Simulation summary

When Ti substituting for In (3-fold site) in In3Se4 [R-3m] (1 in 12) is calculated with hybrid DFT (HSE06) (remark: doubtful: it includes the strain energy of another functional's geometry), the substitution energy is -1.10 eV.
We ran DFT (LDA) on P-site Te (Te$_{P}$) (site 2 of 6) in Ga$_2$B$_2$P$_3$Sb [#1] (substituted fraction x = 1/12) (remark: doubtful: it includes the strain energy of another functional's geometry) and found that its substitution energy is 1.77 eV.
We ran PET-OMat-S (machine-learned potential) on K-site Sr (Sr$_{K}$) (site 3 of 3) in K$_3$NaZn$_2$Sn$_2$ [#6] (substituted fraction x = 1/12) and found that its substitution energy is -0.36 eV.
We ran hybrid DFT (HSE06) on Ni-site Sn (Sn$_{Ni}$) in Ti$_2$Ni [#227] (substituted fraction x = 1/8) and found that its substitution energy is 0.73 eV.
We ran hybrid DFT (HSE06) on Bi substituting for Al (site 1 of 2) in rhombohedral Al4C3 (1 in 28) (remark: doubtful: it includes the strain energy of another functional's geometry) and found that its substitution energy is 7.61 eV.
We ran mBEEF on Si substituting for Sb in PdPtSb2 [P-3m1] (1 in 18) (remark: doubtful: it includes the strain energy of another functional's geometry) and found that its substitution energy is 0.06 eV.
We ran DFT (LDA) on Ge substituting for Si in Co2AlSi2 [P-3m1] (1 in 18) (remark: doubtful: it includes the strain energy of another functional's geometry) and found that its substitution energy is 0.72 eV.
When Ir-site Ni (Ni$_{Ir}$) in CsCl-type IrAl (substituted fraction x = 1/16) is calculated with SCAN (remark: doubtful: it includes the strain energy of another functional's geometry), the substitution energy is 0.90 eV.
When Te-site Se (Se$_{Te}$) (10-fold site) in Tl$_5$Te$_3$ [#140] (substituted fraction x = 1/12) is calculated with LAK (remark: doubtful: it includes the strain energy of another functional's geometry), the substitution energy is 0.03 eV.
We ran rVV10 on Pt-site Mo (Mo$_{Pt}$) (site 3 of 3) in platinum(II) sulfide [#84] (substituted fraction x = 1/16) (remark: doubtful: it includes the strain energy of another functional's geometry) and found that its substitution energy is 1.32 eV.
When Li substituting for Ga in Au5AgGa [P4/mmm] (1 in 4) is calculated with DFT (PBEsol), the substitution energy is -0.13 eV.
We ran r2SCAN+D3(BJ)-ATM on S-site Sb (Sb$_{S}$) (next to 1 As and 3 Bi) in Bi$_3$AsS$_6$ [#36] (substituted fraction x = 1/24) and found that its substitution energy is 1.88 eV.
We ran DFT (PBEsol) on Rh-site Cr (Cr$_{Rh}$) in NaRhSe$_2$ [#166] (substituted fraction x = 1/7) and found that its substitution energy is -0.28 eV.
We ran r2SCAN+D3(BJ)+SOC on W substituting for Mo in V2Mo2Al3 [R-3m] (1 in 8) and found that its substitution energy is 0.34 eV.
When Ir-site Co (Co$_{Ir}$) in ZrTaIr$_2$ [#123] (substituted fraction x = 1/16) is calculated with hybrid DFT (HSE06), the substitution energy is 1.75 eV.
When Ca-site Zr (Zr$_{Ca}$) in CaAg$_2$ [#74] (substituted fraction x = 1/8) is calculated with DFT (LDA) (remark: doubtful: it includes the strain energy of another functional's geometry), the substitution energy is 1.51 eV.
When Pb substituting for Al (next to 8 Al and 6 Mo) in Mo4Al3 [I4/mmm] (1 in 15) is calculated with rev-vdW-DF2 (remark: doubtful: it includes the strain energy of another functional's geometry), the substitution energy is 2.05 eV.
When Se-site As (As$_{Se}$) in MgAl$_2$Se$_4$ [#121] (substituted fraction x = 1/20) is calculated with PET-OMat-S (machine-learned potential), the substitution energy is 1.93 eV.
We ran DFT (LDA) on P-site As (As$_{P}$) (next to 6 Rh and 3 Ti) in TiRhP [#157] (substituted fraction x = 1/9) (remark: doubtful: it includes the strain energy of another functional's geometry) and found that its substitution energy is 1.18 eV.
When P substituting for Te (site 2 of 5) in MgHg5SeTe5 [P1] (1 in 15) is calculated with MACE-MPA-0+D3(BJ) (machine-learned potential), the substitution energy is 0.68 eV.
When Si-site In (In$_{Si}$) (next to 1 Mo, 5 Pt and 2 Si) in MoPt$_2$Si$_3$ [#26] (substituted fraction x = 1/12) is calculated with DFT (PBEsol), the substitution energy is 1.24 eV.
When In substituting for Al in Rh6Al2B [Fm-3m] (1 in 8) is calculated with MACE-MPA-0 (machine-learned potential), the substitution energy is 0.81 eV.
When W-site vanadium in WMo$_2$Se$_2$Te$_4$ [#187] (substituted fraction x = 1/4) is calculated with MACE-MPA-0 (machine-learned potential) (remark: doubtful: it includes the strain energy of another functional's geometry), the substitution energy is -0.34 eV.
When Sb-site vanadium in Sb$_2$Se$_2$Te [#166] (substituted fraction x = 1/14) is calculated with BEEF-vdW (remark: doubtful), the substitution energy is -0.53 eV.
We ran DFT (PBEsol) on Zn-site Ag (Ag$_{Zn}$) in CaAu$_2$Zn$_2$Ga$_2$ [#166] (substituted fraction x = 1/8) and found that its substitution energy is 0.04 eV.
When Pd-site Au (Au$_{Pd}$) in Zr$_2$PtPdAl$_2$ [#187] (substituted fraction x = 1/6) is calculated with DFT (r2SCAN) (remark: doubtful), the substitution energy is 0.22 eV.
When Sc substituting for Ti in Hf2TiSiO8 [I-4m2] (1 in 4) is calculated with PET-OMat-S (machine-learned potential), the substitution energy is 1.31 eV.
We ran DFT (LDA) on Na-site Pb (Pb$_{Na}$) in sodium hexafluorostannate [#162] (substituted fraction x = 1/6) (remark: doubtful: it includes the strain energy of another functional's geometry) and found that its substitution energy is 3.63 eV.
When Zn-site Be (Be$_{Zn}$) in B4 zinc oxide (substituted fraction x = 1/18) is calculated with DFT (r2SCAN), the substitution energy is -2.13 eV.
We ran rev-vdW-DF2 on Se-site I (I$_{Se}$) (next to 3 Ag, 1 Bi and 2 Sb) in Ag$_2$BiSbSe$_4$ [#74] (substituted fraction x = 1/16) (remark: doubtful: it includes the strain energy of another functional's geometry) and found that its substitution energy is 0.20 eV.
We ran DFT (LDA) on Ga-site Sb (Sb$_{Ga}$) in NaCl-type gallium nitride (substituted fraction x = 1/27) (remark: doubtful: it includes the strain energy of another functional's geometry) and found that its substitution energy is 2.66 eV.
When Mg substituting for Ag in Ag3VS3Se [R3m] (1 in 12) is calculated with GAM (remark: doubtful: it includes the strain energy of another functional's geometry), the substitution energy is -1.49 eV.